DFT results

Task: estimate the r2SCAN result for a (10-14) slab of rhombohedral ordered Zr₀.₅Ti₀.₅N in R-3m, rhombohedral (remark: on (10−14), with the saddle 0.53 eV below the gas).
Answer: Ea(H₂O(g) dissociative adsorption, r2SCAN) 0.00 eV

Task: estimate the r2SCAN result for the (0001) surface of Zr5As2Te4 in R-3m (remark: on (0001), O nearest to Zr, H to Te).
Answer: Ea(H₂O(g) dissociative adsorption, r2SCAN) 3.09 eV

Task: estimate the r2SCAN result for a (011) slab of orthorhombic TiTaSi in Fddd, orthorhombic (remark: on (011), with the saddle 0.79 eV below the gas).
Answer: Ea(H₂O(g) dissociative adsorption, r2SCAN) 0.00 eV

Q: What does r2SCAN give for a (011) slab of orthorhombic Pr₅CoSb₂ in Pnma, orthorhombic (remark: on (011), with the saddle 0.78 eV below the gas)?
A: The Ea(H₂O(g) dissociative adsorption, r2SCAN) is 0.00 eV.